Calculated properties

compound & symmetry & method & constant-volume heat capacity at 50 K [J/(mol K)] & constant-volume heat capacity at 100 K [J/(mol K)] & constant-volume heat capacity at 200 K [J/(mol K)] & constant-volume heat capacity at 298 K [J/(mol K)] & constant-volume heat capacity at 600 K [J/(mol K)] & constant-volume heat capacity at 1000 K [J/(mol K)] \\
\hline
AgY$_3$O$_6$ & P$\bar{1}$ & r²SCAN & 28 & 82 & 161 & 200 & 235 & 244 \\